Computed values

According to r²SCAN+rVV10, Si–Ca–O–N glass (26.3 at.% Si, 14.8 at.% Ca, 41.8 at.% O and 17.1 at.% N) (remark: a learned potential made the glass; this method failed its lab check; its conductivities tend to be low) has a κAF(100 K) of 0.444 W/(m·K), a κAF(150 K) of 0.620 W/(m·K), a κAF(200 K) of 0.739 W/(m·K), a κAF(250 K) of 0.821 W/(m·K), a κAF(400 K) of 0.962 W/(m·K) and a κAF(500 K) of 1.01 W/(m·K).
According to r²SCAN+rVV10, AsSbSe glass (atomic ratio As:Sb:Se = 23:23:54) (remark: a learned potential made the glass; this method failed its lab check; its conductivities tend to be low) has a κAF(600 K) of 0.160 W/(m·K).
At the r²SCAN+rVV10 level, Si:H glass (79 at.% Si and 21 at.% H, 2.302 g/cm3) (remark: a learned potential made the glass; this method failed its lab check; its conductivities tend to be low) shows a κAF(100 K) of 0.386 W/(m·K), a κAF(150 K) of 0.501 W/(m·K), a κAF(200 K) of 0.570 W/(m·K), a κAF(250 K) of 0.613 W/(m·K), a κAF(400 K) of 0.671 W/(m·K) and a κAF(500 K) of 0.688 W/(m·K).
According to r²SCAN+rVV10, Ta18.4Ge7.9Zn2.8Al2.5O68.4 glass (remark: a learned potential made the glass; this method failed its lab check; its conductivities tend to be low) has a κAF(600 K) of 0.769 W/(m·K).
According to r²SCAN+rVV10, amorphous Hf72Si28 oxide (remark: a learned potential made the glass; this method failed its lab check; its conductivities tend to be low) has a κAF(600 K) of 0.825 W/(m·K).
According to r²SCAN+rVV10, GeTeSe glass (atomic ratio Ge:Te:Se = 40:42:18) (remark: a learned potential made the glass; this method failed its lab check; its conductivities tend to be low) has a κAF(600 K) of 0.148 W/(m·K).
According to r²SCAN+rVV10, Ti19Te14.3O66.7 glass (remark: a learned potential made the glass; this method failed its lab check; its conductivities tend to be low) has a κAF(100 K) of 0.360 W/(m·K), a κAF(150 K) of 0.506 W/(m·K), a κAF(200 K) of 0.613 W/(m·K), a κAF(250 K) of 0.692 W/(m·K), a κAF(400 K) of 0.822 W/(m·K) and a κAF(500 K) of 0.864 W/(m·K).
At the r²SCAN+rVV10 level, AsSbSe glass (atomic ratio As:Sb:Se = 21:46:33) (remark: a learned potential made the glass; this method failed its lab check; its conductivities tend to be low) shows a κAF(100 K) of 0.155 W/(m·K), a κAF(150 K) of 0.163 W/(m·K), a κAF(200 K) of 0.166 W/(m·K), a κAF(250 K) of 0.168 W/(m·K), a κAF(400 K) of 0.170 W/(m·K) and a κAF(500 K) of 0.170 W/(m·K).
At the r²SCAN+rVV10 level, SiTe glass (atomic ratio Si:Te = 11:89) (remark: a learned potential made the glass; this method failed its lab check; its conductivities tend to be low) shows a κAF(100 K) of 0.122 W/(m·K), a κAF(150 K) of 0.125 W/(m·K), a κAF(200 K) of 0.127 W/(m·K), a κAF(250 K) of 0.128 W/(m·K), a κAF(400 K) of 0.128 W/(m·K) and a κAF(500 K) of 0.129 W/(m·K).
At the r²SCAN+rVV10 level, InGeAsSe glass (atomic ratio In:Ge:As:Se = 20:10:6:64) (remark: a learned potential made the glass; this method failed its lab check; its conductivities tend to be low) shows a κAF(100 K) of 0.154 W/(m·K), a κAF(150 K) of 0.165 W/(m·K), a κAF(200 K) of 0.169 W/(m·K), a κAF(250 K) of 0.171 W/(m·K), a κAF(400 K) of 0.174 W/(m·K) and a κAF(500 K) of 0.175 W/(m·K).
According to r²SCAN+rVV10, Ta20.9Zr9O70.1 glass (remark: a learned potential made the glass; this method failed its lab check; its conductivities tend to be low) has a κAF(600 K) of 0.894 W/(m·K).
At the r²SCAN+rVV10 level, Nb22.5Ta4.3Ti2O71.1 glass (remark: a learned potential made the glass; this method failed its lab check; its conductivities tend to be low) shows a κAF(100 K) of 0.387 W/(m·K), a κAF(150 K) of 0.527 W/(m·K), a κAF(200 K) of 0.624 W/(m·K), a κAF(250 K) of 0.693 W/(m·K), a κAF(400 K) of 0.809 W/(m·K) and a κAF(500 K) of 0.847 W/(m·K).
According to r²SCAN+rVV10, amorphous Ti65Pb19Nb16 oxide (remark: a learned potential made the glass; this method failed its lab check; its conductivities tend to be low) has a κAF(100 K) of 0.401 W/(m·K), a κAF(150 K) of 0.581 W/(m·K), a κAF(200 K) of 0.712 W/(m·K), a κAF(250 K) of 0.806 W/(m·K), a κAF(400 K) of 0.957 W/(m·K) and a κAF(500 K) of 1.00 W/(m·K).
At the r²SCAN+rVV10 level, AgSiTeSe glass (atomic ratio Ag:Si:Te:Se = 15:21:56:8) (remark: a learned potential made the glass; this method failed its lab check; its conductivities tend to be low) shows a κAF(100 K) of 0.135 W/(m·K), a κAF(150 K) of 0.140 W/(m·K), a κAF(200 K) of 0.143 W/(m·K), a κAF(250 K) of 0.144 W/(m·K), a κAF(400 K) of 0.145 W/(m·K) and a κAF(500 K) of 0.146 W/(m·K).
At the r²SCAN+rVV10 level, Al–Si–O–N glass (37.6 at.% Al, 6.6 at.% Si, 27.9 at.% O and 27.9 at.% N) (remark: a learned potential made the glass; this method failed its lab check; its conductivities tend to be low) shows a κAF(600 K) of 1.85 W/(m·K).
According to r²SCAN+rVV10, Ti21.4Bi14.3O64.3 glass (remark: a learned potential made the glass; this method failed its lab check; its conductivities tend to be low) has a κAF(600 K) of 0.949 W/(m·K).
According to r²SCAN+rVV10, Ta16.9Nb11.7O71.4 glass (remark: a learned potential made the glass; this method failed its lab check; its conductivities tend to be low) has a κAF(100 K) of 0.363 W/(m·K), a κAF(150 K) of 0.488 W/(m·K), a κAF(200 K) of 0.574 W/(m·K), a κAF(250 K) of 0.636 W/(m·K), a κAF(400 K) of 0.742 W/(m·K) and a κAF(500 K) of 0.778 W/(m·K).
At the r²SCAN+rVV10 level, GeTeSe glass (atomic ratio Ge:Te:Se = 38:22:40) (remark: a learned potential made the glass; this method failed its lab check; its conductivities tend to be low) shows a κAF(100 K) of 0.135 W/(m·K), a κAF(150 K) of 0.143 W/(m·K), a κAF(200 K) of 0.146 W/(m·K), a κAF(250 K) of 0.148 W/(m·K), a κAF(400 K) of 0.150 W/(m·K) and a κAF(500 K) of 0.150 W/(m·K).
At the r²SCAN+rVV10 level, Hf18.9La6.8Y6.8Si3.2O64.4 glass (remark: a learned potential made the glass; this method failed its lab check; its conductivities tend to be low) shows a κAF(100 K) of 0.409 W/(m·K), a κAF(150 K) of 0.556 W/(m·K), a κAF(200 K) of 0.661 W/(m·K), a κAF(250 K) of 0.735 W/(m·K), a κAF(400 K) of 0.849 W/(m·K) and a κAF(500 K) of 0.884 W/(m·K).
According to r²SCAN+rVV10, Hf22Y9.4Si3.5O65.1 glass (remark: a learned potential made the glass; this method failed its lab check; its conductivities tend to be low) has a κAF(600 K) of 0.933 W/(m·K).
According to r²SCAN+rVV10, Al28.2Si6.4Ba3.2Sr2O60.2 glass (remark: a learned potential made the glass; this method failed its lab check; its conductivities tend to be low) has a κAF(100 K) of 0.440 W/(m·K), a κAF(150 K) of 0.658 W/(m·K), a κAF(200 K) of 0.817 W/(m·K), a κAF(250 K) of 0.934 W/(m·K), a κAF(400 K) of 1.13 W/(m·K) and a κAF(500 K) of 1.19 W/(m·K).
At the r²SCAN+rVV10 level, Zn23.2Ga16.7Hf3.9O56.1 glass (remark: a learned potential made the glass; this method failed its lab check; its conductivities tend to be low) shows a κAF(100 K) of 0.455 W/(m·K), a κAF(150 K) of 0.590 W/(m·K), a κAF(200 K) of 0.681 W/(m·K), a κAF(250 K) of 0.743 W/(m·K), a κAF(400 K) of 0.839 W/(m·K) and a κAF(500 K) of 0.868 W/(m·K).
According to r²SCAN+rVV10, Zn20.3In15.4Ga8.4O55.9 glass (remark: a learned potential made the glass; this method failed its lab check; its conductivities tend to be low) has a κAF(600 K) of 0.859 W/(m·K).
At the r²SCAN+rVV10 level, amorphous Zr oxynitride with 45% N (remark: a learned potential made the glass; this method failed its lab check; its conductivities tend to be low) shows a κAF(600 K) of 1.20 W/(m·K).
At the r²SCAN+rVV10 level, Nb11Ti11Zr9.4O68.5 glass (remark: a learned potential made the glass; this method failed its lab check; its conductivities tend to be low) shows a κAF(100 K) of 0.458 W/(m·K), a κAF(150 K) of 0.648 W/(m·K), a κAF(200 K) of 0.785 W/(m·K), a κAF(250 K) of 0.883 W/(m·K), a κAF(400 K) of 1.05 W/(m·K) and a κAF(500 K) of 1.10 W/(m·K).
According to r²SCAN+rVV10, Zr31.1La2.7O66.2 glass (remark: a learned potential made the glass; this method failed its lab check; its conductivities tend to be low) has a κAF(100 K) of 0.479 W/(m·K), a κAF(150 K) of 0.685 W/(m·K), a κAF(200 K) of 0.831 W/(m·K), a κAF(250 K) of 0.932 W/(m·K), a κAF(400 K) of 1.09 W/(m·K) and a κAF(500 K) of 1.13 W/(m·K).
According to r²SCAN+rVV10, Si–Ca–O–N glass (34.1 at.% Si, 3.4 at.% Ca, 44.4 at.% O and 18.1 at.% N) (remark: a learned potential made the glass; this method failed its lab check; its conductivities tend to be low) has a κAF(600 K) of 1.23 W/(m·K).
At the r²SCAN+rVV10 level, amorphous Ge28As21Se51 (remark: a learned potential made the glass; this method failed its lab check; its conductivities tend to be low) shows a κAF(100 K) of 0.147 W/(m·K), a κAF(150 K) of 0.157 W/(m·K), a κAF(200 K) of 0.162 W/(m·K), a κAF(250 K) of 0.164 W/(m·K), a κAF(400 K) of 0.167 W/(m·K) and a κAF(500 K) of 0.168 W/(m·K).
At the r²SCAN+rVV10 level, Ta16.5Ge8Ti6.1O69.4 glass (remark: a learned potential made the glass; this method failed its lab check; its conductivities tend to be low) shows a κAF(600 K) of 0.836 W/(m·K).
At the r²SCAN+rVV10 level, Al13.6Hf11.4Sc5.7Ta5O64.3 glass (remark: a learned potential made the glass; this method failed its lab check; its conductivities tend to be low) shows a κAF(600 K) of 1.10 W/(m·K).
According to r²SCAN+rVV10, amorphous C67Si33 at 2.208 g/cm³ (remark: a learned potential made the glass; this method failed its lab check; its conductivities tend to be low) has a κAF(100 K) of 0.413 W/(m·K), a κAF(150 K) of 0.636 W/(m·K), a κAF(200 K) of 0.794 W/(m·K), a κAF(250 K) of 0.902 W/(m·K), a κAF(400 K) of 1.07 W/(m·K) and a κAF(500 K) of 1.12 W/(m·K).
At the r²SCAN+rVV10 level, Zn27.3Al9.5W4.3Mg2.2O56.7 glass (remark: a learned potential made the glass; this method failed its lab check; its conductivities tend to be low) shows a κAF(100 K) of 0.408 W/(m·K), a κAF(150 K) of 0.538 W/(m·K), a κAF(200 K) of 0.627 W/(m·K), a κAF(250 K) of 0.690 W/(m·K), a κAF(400 K) of 0.790 W/(m·K) and a κAF(500 K) of 0.822 W/(m·K).